Q: What does r2SCAN+rVV10 give for C₆H₈O₄ (space group P1̄)?
A: The bulk modulus K is 16 GPa.

Q: What does r2SCAN+rVV10 give for AlTi₄Te₈ (space group F4̄3m)?
A: The band gap pressure coefficient is -20.6 meV/GPa, the theoretical bandgap volume deformation potential α_V is 1.00 eV, the theoretical direct band gap deformation potential ∂E_g,dir/∂ln V is 1.15 eV, the volume scaling exponent of the magnetic moment is 0.56 and the B is 48.6 GPa.

Q: What does r2SCAN+rVV10 with HSE06 band edges give for a cadmium-on-zinc antisite defect in Cd₃ZnTe₄ (space group I4̄2m) (in the growth that favours it most)?
A: The defect formation energy E^f for a mid-gap Fermi level is 0.03 eV.

Q: What does DFT-HSE06 give for Sr₅Sb₂O₂ (space group Ima2)?
A: The theoretical minimum direct band gap is 2.04 eV, the theoretical fundamental gap including spin–orbit effects is 1.80 eV and the theoretical E_g^dir (with SOC) is 1.86 eV.

Q: What does PBEsol+DMFT give for substitutional manganese on the chromium site in ScIn₂CrO₆ (space group R3) (1 in 4)?
A: The largest paramagnetic-state d-shell local moment at long times is 3.897 μ_B and the maximum instantaneous local moment of a d shell is 3.965 μ_B.

Q: What does DFT-r2SCAN give for La₃RhIn (space group C2/m)?
A: The theoretical electronic band gap is 0.0 eV.

Q: What does r2SCAN+U give for Cu3Zn(P2O7)2 (space group P21/c)?
A: The EFG V_zz (Zn) is -16.8 ×10²¹ V/m², the η_Q(Zn) is 0.23, the absolute value of eQV_zz/h at the zinc nucleus is 49.5 MHz and the highest Zn NQR frequency is 14.7 MHz.

Q: What does r2SCAN with HSE06 band edges give for Li on Mg's site in MgBe2S3 (space group Cc)?
A: The number of unpaired electrons (q = +1) is 0.00, the number of unpaired electrons (q = 0) is 1 and the number of unpaired electrons (q = -1) is 0.00.

Q: What does DFT-r2SCAN give for BaAl₂GeO₆ (space group C2/c)?
A: The absolute value of eQV_zz/h at the aluminum nucleus is 6.71 MHz, the highest Al NQR frequency is 1.83 MHz, the EFG V_zz (Ge) is -5.96 ×10²¹ V/m², the η_Q(Ge) is 0.52, the absolute value of eQV_zz/h at the germanium nucleus is 28.2 MHz and the highest Ge NQR frequency is 4.60 MHz.

Q: What does r2SCAN+U shifted to the HSE06 gap give for MgNiPdO4 (space group Imma)?
A: The n_∞ is 2.35, the ε_∞ is 5.52, the index of refraction at 589 nm is 2.55, the optical anisotropy Δn in the long-wavelength limit is 0.168, the double refraction for 589 nm light is 0.218 and the E_onset (direct absorption, α = 1/μm) is 2.14 eV.

Q: What does AFQMC on the volume (with the RPA's size correction) give for Ga₂SiS (space group I4̄2d)?
A: The B_AFQMC is 74.3 GPa, the volume from auxiliary-field quantum Monte Carlo is 21.36 A^3/atom and the AFQMC volume correction is -0.7 %.

Q: What does DFT-r2SCAN give for the (101) surface of ScNi₂P₂ (space group I4/mmm) (outermost layer P, subsurface Ni)?
A: The work function is 5.1 eV.

Task: estimate the DFT-r2SCAN result for Y₆PtZn₅ (space group Cmmm) (remark: metallic, and in good metals electrons carry most of the heat).
Answer: K/G 1.92, longitudinal sound velocity 4.33 km s⁻¹, transverse sound velocity 2.40 km s⁻¹, average elastic wave velocity v_m 2.68 km s⁻¹, θ_D 283 K and κ_L,min 0.64 W m⁻¹ K⁻¹

Task: estimate the DFT-PBEsol result for La₂NiSnO₆ (space group P4/mmm) (at 6 GPa).
Answer: net spin moment 0.1 Bohr magnetons per atom

Task: estimate the DFT-r2SCAN result for the (101) surface of ErPS (space group Pnma) (outermost layer Er, subsurface Er and S) (remark: 4f levels left out).
Answer: occupied surface-state energy relative to the VBM 0.14 eV and isotropic surface stress f (tensile positive) 1.0 N/m

Q: What does r2SCAN+D3(BJ) give for a neutral antimony-on-indium antisite defect (next to 3 P and 1 Sb) in In₅AlP₄Sb₂ (space group Pmm2) (24-atom cell, from the pure elements)?
A: The ΔE_f is 2.2 eV.

Task: estimate the DFT-r2SCAN result for Sc₂InGa (space group P4/mmm).
Answer: optical absorption per unit volume of a small spherical particle in water between 400 and 700 nm 14 μm²/μm³ and optical absorption per unit volume of a small spherical particle in water between 700 and 1350 nm 7.1 μm²/μm³

Q: What does PET-MAD-S 1.6+D3(BJ) (machine-learned potential) give for Cs3SbS3 (space group R3m)?
A: The lowest zone-centre optic mode frequency (negative when imaginary) is 43.10 cm-1.

Q: What does DFT-r2SCAN give for MgZnZrO4 (space group Imma)?
A: The bulk modulus K is 153 GPa.

Task: estimate the DFT-HSE06 result for CuPtO₂ (space group Pmna).
Answer: ε_∞ 6.55, refractive index (RI) 2.56, double refraction 0.176, below-bandgap Fresnel reflectance 0.192 and optical polarizability 7.30 Å³ per formula unit

Task: estimate the r2SCAN shifted to the HSE06 gap result for BaCu₂F₆ (space group P2₁/m).
Answer: E_onset (direct absorption, α = 1/μm) 4.80 eV, theoretical onset energy in excess of the band gap E_g 0.03 eV, E_onset (direct absorption, α = 10/μm) 5.88 eV, optical absorption coefficient for vertical transitions at a wavelength of 589 nm 0.00 per μm and η_max of an ideal 0.5 μm thick solar cell (direct transitions only) 0.0 %

Task: estimate the r2SCAN+rVV10 result for trigonal Pr₂O₂S(0001) deposited on orthorhombic TaVO₅(010).
Answer: work of separation 1.22 J m⁻², closest atomic contact across the interface 1.78 Å and interface dipole -1.81 eV

Task: estimate the DFT-r2SCAN result for EuHg₃ (space group P6₃/mmc).
Answer: spectral reflectance R(λ) at 450 nm 56 %, spectral reflectance R(λ) at 550 nm 58 %, spectral reflectance R(λ) at 633 nm 54 % and spectral reflectance R(λ) at 650 nm 60 %

Task: estimate the r2SCAN+U shifted to the HSE06 gap result for La₂MgMnO₆ (space group R3̄).
Answer: n_⊥c (λ = 589 nm) 2.27 and refractive index for 589 nm light polarised parallel to the c-axis 2.23